[PET-OMat-S (machine-learned potential)] D022 tantalum trialuminide (I4/mmm, No. 139), -0.5% biaxial strain in the (100) plane: wavenumber of the lowest-lying optical phonon at the Brillouin zone centre (negative if imaginary) = 168.1 1/cm
[EAM (force field)] TiAg6Al6 (Immm): volume = 18.4 Å³ per atom
[r2SCAN+rVV10] C₁₅H₁₂N₂O₂ (P1̄, No. 2): convex hull distance ΔE_hull = 192 meV per atom, E_coh = 5.26 eV per atom, mass density = 1.43 g/cm³
[DFT-r2SCAN] Ni₆SnSe₂ (I4mm, No. 107): shear elastic modulus = 54.9 GPa, modulus of elasticity = 144 GPa, Poisson's ratio ν = 0.31, mass density = 8.37 g/cm³, hydrostatic bulk modulus = 129 GPa, universal anisotropy index A^U = 0.03
[DFT-r2SCAN] Ta₄NbCr (P4/mmm, No. 123): Ta 5d PDOS at E_F (states/eV/Ta atom) = 0.83, Nb 4d PDOS at E_F (states/eV/Nb atom) = 1.06, Cr 3d PDOS at E_F (states/eV/Cr atom) = 1.15
[DFT-PBEsol] BaCaGeS₄ (P2₁/m, No. 11): absorption edge at α = 10 μm⁻¹ = 3.426 eV, R at 589 nm = 20.74 %, index of refraction at 589 nm = 2.672, extinction coefficient at 589 nm = 0.000, index of refraction at 193 nm = 2.341, extinction coefficient at 193 nm = 2.263
[r2SCAN+U] K₃Ta₂MoO₉ (C2/m, No. 12): splitting between the top valence band and the next same-spin band = 0.98 eV
[r2SCAN and HSE06] La3Gd5O12 (I212121): static dielectric constant = 15.9